{"compound": "beta-Ga2O3", "space_group": "C2/m", "system": "Cl_{O}-C_{O} pair", "method": "HSE06", "remark": "C_O–Cl_O(+5) may not be converged; the host may rearrange around C_O–Cl_O(+5)", "metastable charge-state transition level (5+/4+) referenced to the VBM [eV]": 2.01, "metastable charge-state transition level (5+/4+) under the CBM [eV]": 2.18}